DFT results

Formula, Space group, Theory, Result, experimental value
VTaLi2S4, "P-6m2, #187", r²SCAN, energy above hull 18 meV/atom; cohesive energy 4.84 eV/atom; states at Fermi level 0.09 per eV per atom; unenhanced Sommerfeld coefficient 1.68 mJ/(mol K²); density 5.06 g/cm³; formation energy with spin-orbit coupling -1.388 eV/atom, -
VTa2C2, "R-3m, #166", r²SCAN, energy above hull 66 meV/atom; cohesive energy 7.79 eV/atom; states at Fermi level 0.32 per eV per atom; unenhanced Sommerfeld coefficient 3.75 mJ/(mol K²); density 12.21 g/cm³; formation energy with spin-orbit coupling -0.627 eV/atom, -
AuAg2SiSe4, "I-42m, #121", r²SCAN+rVV10, energy above hull 105 meV/atom; cohesive energy 3.39 eV/atom; states at Fermi level 0.83 per eV per atom; unenhanced Sommerfeld coefficient 15.68 mJ/(mol K²); density 6.43 g/cm³; formation energy with spin-orbit coupling -0.163 eV/atom, -
Ir5BaSi3, "Cmcm, #63", r²SCAN, energy above hull 87 meV/atom; cohesive energy 6.37 eV/atom; states at Fermi level 0.59 per eV per atom; unenhanced Sommerfeld coefficient 12.51 mJ/(mol K²); density 12.78 g/cm³; formation energy with spin-orbit coupling -0.622 eV/atom, -
Os3URb2O12, "C2, #5", r²SCAN, energy above hull 0.0 meV/atom; cohesive energy 5.45 eV/atom; states at Fermi level 0.33 per eV per atom; unenhanced Sommerfeld coefficient 13.9 mJ/(mol K²); density 7.00 g/cm³; formation energy with spin-orbit coupling -1.840 eV/atom, -
Pd12VSb3, "P4/mmm, #123", r²SCAN, energy above hull 52 meV/atom; cohesive energy 4.18 eV/atom; states at Fermi level 0.34 per eV per atom; unenhanced Sommerfeld coefficient 12.8 mJ/(mol K²); density 11.06 g/cm³; formation energy with spin-orbit coupling -0.332 eV/atom, -
ZnCr4C2P, "P-6m2, #187", r²SCAN, energy above hull 93 meV/atom; cohesive energy 4.34 eV/atom; states at Fermi level 0.61 per eV per atom; unenhanced Sommerfeld coefficient 11.44 mJ/(mol K²); density 5.91 g/cm³, -
CuRhLaCa, "Amm2, #38", r²SCAN, energy above hull 74 meV/atom; cohesive energy 4.22 eV/atom; states at Fermi level 0.54 per eV per atom; unenhanced Sommerfeld coefficient 5.08 mJ/(mol K²); density 6.01 g/cm³, -
Mg4BaGe2Si, "P4/mmm, #123", r²SCAN, energy above hull 12 meV/atom; cohesive energy 3.09 eV/atom; states at Fermi level 0.09 per eV per atom; unenhanced Sommerfeld coefficient 1.68 mJ/(mol K²); density 3.64 g/cm³, -
MgCaBa, "P4/nmm, #129", r²SCAN, energy above hull 67 meV/atom; cohesive energy 1.94 eV/atom; states at Fermi level 0.86 per eV per atom; unenhanced Sommerfeld coefficient 6.09 mJ/(mol K²); density 2.46 g/cm³, -
AlIn4Au5, "P1, #1", r²SCAN, energy above hull 96 meV/atom; cohesive energy 3.24 eV/atom; states at Fermi level 0.31 per eV per atom; unenhanced Sommerfeld coefficient 7.3 mJ/(mol K²); density 11.58 g/cm³; formation energy with spin-orbit coupling -0.216 eV/atom, -
In3Mg8, "C2/m, #12", r²SCAN, energy above hull 18 meV/atom; cohesive energy 2.00 eV/atom; states at Fermi level 0.37 per eV per atom; unenhanced Sommerfeld coefficient 9.7 mJ/(mol K²); density 3.63 g/cm³, -
V2S3, "C2/c, #15", r²SCAN, energy above hull 28 meV/atom; cohesive energy 4.85 eV/atom; states at Fermi level 0.39 per eV per atom; unenhanced Sommerfeld coefficient 4.55 mJ/(mol K²); density 3.83 g/cm³, V2S3 (phase not stated): density 4.7 g/cm³ (specific gravity)
Ag2Sc3, "P4/mmm, #123", r²SCAN, energy above hull 26 meV/atom; cohesive energy 3.76 eV/atom; states at Fermi level 0.77 per eV per atom; unenhanced Sommerfeld coefficient 9.10 mJ/(mol K²); density 5.53 g/cm³, -
Rb2Ni3InF12, R-3m, r²SCAN+U, energy above hull 18 meV/atom; states at Fermi level 0.02 per eV per atom; unenhanced Sommerfeld coefficient 1.1 mJ/(mol K²); density 4.18 g/cm³, -
SrPtCuGe2, I-4m2, r²SCAN, energy above hull 33 meV/atom; cohesive energy 4.43 eV/atom; states at Fermi level 0.45 per eV per atom; unenhanced Sommerfeld coefficient 5.35 mJ/(mol K²); density 8.47 g/cm³; formation energy with spin-orbit coupling -0.589 eV/atom, -
Pd4Ni3V2, "C2/m, #12", r²SCAN, energy above hull 72 meV/atom; cohesive energy 4.58 eV/atom; states at Fermi level 0.84 per eV per atom; unenhanced Sommerfeld coefficient 17.73 mJ/(mol K²); density 10 g/cm³, -
Ba2ZnIn3Sn4, P-4m2, r²SCAN, energy above hull 41 meV/atom; cohesive energy 3.00 eV/atom; states at Fermi level 0.26 per eV per atom; unenhanced Sommerfeld coefficient 6.1 mJ/(mol K²); density 6.35 g/cm³; formation energy with spin-orbit coupling -0.427 eV/atom, -
Hf3Zr3MnSn2, P-62m, r²SCAN, energy above hull 95 meV/atom; cohesive energy 5.40 eV/atom; states at Fermi level 0.80 per eV per atom; unenhanced Sommerfeld coefficient 17.01 mJ/(mol K²); density 9.50 g/cm³; formation energy with spin-orbit coupling -0.303 eV/atom, -
Rh2NiS4, "Imma, #74", r²SCAN, energy above hull 79 meV/atom; cohesive energy 4.42 eV/atom; states at Fermi level 0.47 per eV per atom; unenhanced Sommerfeld coefficient 7.84 mJ/(mol K²); density 5.76 g/cm³, -
Zn2RbF6, "P-31m, #162", r²SCAN, energy above hull 42 meV/atom; cohesive energy 3.41 eV/atom; states at Fermi level 0.44 per eV per atom; unenhanced Sommerfeld coefficient 9.36 mJ/(mol K²); density 3.73 g/cm³, -
Cr4Sc2Ge3C3, "C2/c, #15", r²SCAN, energy above hull 0.0 meV/atom; cohesive energy 5.06 eV/atom; states at Fermi level 0.29 per eV per atom; unenhanced Sommerfeld coefficient 8.0 mJ/(mol K²); density 5.95 g/cm³, -
La3MgZn, Cmcm, r²SCAN, energy above hull 44 meV/atom; cohesive energy 3.15 eV/atom; states at Fermi level 0.82 per eV per atom; unenhanced Sommerfeld coefficient 9.60 mJ/(mol K²); density 5.47 g/cm³, -
TiCu3Te3Se, "R3m, #160", r²SCAN+rVV10, energy above hull 27 meV/atom; cohesive energy 3.87 eV/atom; states at Fermi level 0.94 per eV per atom; unenhanced Sommerfeld coefficient 17.76 mJ/(mol K²); density 5.99 g/cm³; formation energy with spin-orbit coupling -0.429 eV/atom, -
SnVNb14, "P4/mmm, #123", r²SCAN, energy above hull 40 meV/atom; cohesive energy 6.15 eV/atom; states at Fermi level 1.12 per eV per atom; unenhanced Sommerfeld coefficient 42.2 mJ/(mol K²); density 8.46 g/cm³; formation energy with spin-orbit coupling -0.025 eV/atom, -
Ag6MgSr12, "Im-3, #204", r²SCAN, energy above hull 28 meV/atom; cohesive energy 2.30 eV/atom; states at Fermi level 0.76 per eV per atom; unenhanced Sommerfeld coefficient 33.8 mJ/(mol K²); density 3.87 g/cm³, -
Al3Rh2Ca2, "C2/m, #12", r²SCAN, energy above hull 16 meV/atom; cohesive energy 4.44 eV/atom; states at Fermi level 0.41 per eV per atom; unenhanced Sommerfeld coefficient 6.86 mJ/(mol K²); density 4.39 g/cm³, -
Ru2PuSi2, "I4/mmm, #139", r²SCAN, energy above hull 0.0 meV/atom; cohesive energy 5.87 eV/atom; states at Fermi level 0.45 per eV per atom; unenhanced Sommerfeld coefficient 5.25 mJ/(mol K²); density 9.89 g/cm³; formation energy with spin-orbit coupling -0.832 eV/atom, -
GaPdHo, "Pnma, #62", r²SCAN, energy above hull 0.0 meV/atom; states at Fermi level 0.53 per eV per atom; unenhanced Sommerfeld coefficient 3.75 mJ/(mol K²); density 9.84 g/cm³, -
PtIrMg4La2, "Amm2, #38", r²SCAN, energy above hull 1 meV/atom; cohesive energy 4.06 eV/atom; states at Fermi level 0.58 per eV per atom; unenhanced Sommerfeld coefficient 10.96 mJ/(mol K²); density 6.82 g/cm³; formation energy with spin-orbit coupling -0.610 eV/atom, -
Al3ZnY4, "Imm2, #44", r²SCAN, energy above hull 24 meV/atom; cohesive energy 4.02 eV/atom; states at Fermi level 0.67 per eV per atom; unenhanced Sommerfeld coefficient 12.64 mJ/(mol K²); density 4.17 g/cm³, -
In8Ag3Sr3, "Immm, #71", r²SCAN, energy above hull 12 meV/atom; cohesive energy 2.79 eV/atom; states at Fermi level 0.28 per eV per atom; unenhanced Sommerfeld coefficient 9.2 mJ/(mol K²); density 6.91 g/cm³, -